Calculated properties

Compound	Space group	Functional	Remark	Energy of formation [eV per atom]
Pd2Au3Al2	C2/m	DFT-r2SCAN	-	-0.48
Ta11Nb5	Pm	DFT-r2SCAN	-	0.00
Ba3Rh7Zn2	R-3m	DFT-r2SCAN	-	-0.27
HgTcF6	C2/m	r2SCAN+rVV10	-	-2.13
LaAcS4	Cm	r2SCAN+rVV10	-	-2.12
Pd8Si	I4/mmm	DFT-r2SCAN	-	-0.19
Lu4N3	I4/mmm	SevenNet-0 (machine-learned potential)	-	-1.60
CsBeP	P4/nmm	r2SCAN+rVV10	-	-0.46
MoAl5	R-3c	DFT-HSE06	doubtful: it includes the strain energy of another functional's geometry	-0.27
BaSn2Bi	Cmcm	r2SCAN+rVV10	-	-0.47
ZnCdGa4O8	C2/m	DFT-r2SCAN	-	-1.84
In4Ga3P2As5	R3m	DFT-r2SCAN	-	-0.37